Q: What does r2SCAN+D3(BJ) give for CuGaW2O8 [P2] (-2.4% uniaxial strain along [001])?
A: The theoretical E_gap is 0.76 eV.

Q: What does HSE06 give for ZnMgSeS [P3m1]?
A: The theoretical E_gap is 3.09 eV.

Q: What does HSE06 give for Te2SO7 [Pmn21]?
A: The theoretical E_gap is 4.96 eV.

Q: What does r2SCAN give for SrVO3Cl [Pnma]?
A: The theoretical E_gap is 2.32 eV.

Task: estimate the r2SCAN result for Ga2SeS [P-6m2].
Answer: theoretical E_gap 1.56 eV

Task: estimate the r2SCAN+rVV10 result for IrB2 [P63/mmc].
Answer: theoretical E_gap 0.00 eV

Task: estimate the PBE result for RbTe [P63/mmc].
Answer: theoretical E_gap 0.00 eV

As measured, SnO (P4/nmm) has a band gap of 0.7 eV (indirect, approximate).
Task: estimate the HSE06 result for SnO [Pbca].
Answer: theoretical E_gap 1.84 eV

When unstrained TiO2 (anatase, I41/amd) is measured, the band gap is 3.2 eV.
Task: estimate the PBEsol result for anatase (TiO2) (uniaxial strain ∥ [110]: -1%).
Answer: theoretical E_gap 2.17 eV

Task: estimate the HSE06 result for ZrP2S6 [P42/m].
Answer: theoretical E_gap 2.50 eV

Task: estimate the r2SCAN result for V2IrBe3 [R-3m].
Answer: theoretical E_gap 0.00 eV

Q: What does DD-r2SCANH with spin-orbit coupling give for CuScAsI [P-3m1]?
A: The theoretical E_gap is 1.35 eV.

Q: What does HSE06 give for LaAgI4O12 [Cc]?
A: The theoretical E_gap is 4.05 eV.

Q: What does PBEsol give for Pb2Al3 [Immm] (on the lattice of Ga2Al3)?
A: The theoretical E_gap is 0.00 eV.

Q: What does HSE06 give for RaAsS3 [P21/c]?
A: The theoretical E_gap is 3.31 eV.

Q: What does WC give for AlGaN2 [P3m1]?
A: The theoretical E_gap is 2.82 eV.